trirutile nickel tantalate was studied in r²SCAN+U, where its calculated smallest valence-to-conduction band separation at the same k-point equals 3.46 eV.

Within HSE06, as a correction to r²SCAN+rVV10, a (100)-oriented surface of CaIn$_2$O$_4$ (calcium indate) (space group Fd$\bar{3}$m, no. 227) is found to have a surface IP_HSE06 of 6.43 eV and an E$_{vac}$ − E$_{CBM}$ (HSE06, most stable face) of 2.81 eV.

Sc2ZnAl3 (space group R-3m) was studied in PET-OMat-S (machine-learned potential), where its formation energy equals -0.47 eV atom⁻¹.

FFeO$_4$Se (space group C2/c, no. 15) was studied in r²SCAN+U, where its electron effective mass m$_n$* (density of states) equals 4.1 m_e, its effective density of states at the conduction band edge at 300 K equals 2.1e+20 cm⁻³, its energy separation to the next conduction band of the same spin equals 0.09 eV, its hole effective mass equals 3.2 m_e, its valence band DOS mass equals 4.1 m_e and its valence band effective density of states N$_v$ at 300 K equals 2.1e+20 cm⁻³.

Within PBEsol, Co$_2$FeGa (space group Fm$\bar{3}$m, no. 225) is found to have a mean current spin polarization ⟨P⟩ (e-ph scattering only) of 89 %, a maximum spin polarization of the phonon-limited current over all directions of 89 %, an unsigned mean current spin polarisation with phonon scattering alone of 89 % and a ρ$_{el}$-ph (T = 300 K, lowest-resistivity direction) of 6.09 μΩ·cm.

Al vacancy in BaAl4S7 (space group Pmn21) (site 4b at 0.25 0.18 0.42) was studied in HSE06, where its charge-state transition level (3+/2+) referenced to the VBM equals 0.36 eV, its charge-state transition level (3+/2+) under the CBM equals 3.79 eV, its charge-state transition level (2+/1+) referenced to the VBM equals 0.54 eV, its charge-state transition level (2+/1+) under the CBM equals 3.61 eV, its charge-state transition level (1+/1-) referenced to the VBM equals 1.40 eV and its charge-state transition level (1+/1-) under the CBM equals 2.75 eV.

Within r²SCAN, the (101) surface of BaSb2Te4 (space group Pnma) is found to have a VBM depth below vacuum of 5.04 eV.

B$_6$CNa (space group Amm2, no. 38) (+3% biaxial strain in the (001) plane) was studied in rMGGAC, where its directionally averaged hole effective mass (harmonic mean) equals 0.571 m_e.

LiMo$_3$O$_8$Y (space group P3m1, no. 156) was studied in r²SCAN+U, where its elastic modulus c$_{11}$ equals 182 GPa, its elastic modulus c$_{12}$ equals 94.8 GPa, its elastic modulus c$_{13}$ equals 103 GPa, its elastic modulus c$_{33}$ equals 180 GPa, its elastic modulus c$_{44}$ equals 58.5 GPa and its elastic modulus c$_{14}$ equals -6.5 GPa.

Within r²SCAN, BaRu6O12 (space group P4/n) (at 300 K) is found to have a 50% thermal conductivity accumulation frequency at 100 nm grain size of 83 cm⁻¹ and a 90% thermal conductivity accumulation frequency at 100 nm grain size of 238 cm⁻¹.

Within HSE06, AsBeCdSb$_3$Sn$_2$ (space group Cm, no. 8) is found to have a DOS near E$_F$ (about ±0.4 eV) of 0.048 states/eV per atom and a formation energy referenced to the I$\bar{4}$2m phases of BeCdSn$_2$As$_4$ and BeCdSn$_2$Sb$_4$ of 10.93 meV/atom.

In4LaY (space group F-43m) was studied in r²SCAN, where its formation energy equals -0.55 eV atom⁻¹.